Na$_7$Co$_3$Al$_4$O$_{14}$ (C2/m) | r2SCAN+rVV10 | net magnetic moment μ: 0.00 Bohr magnetons per atom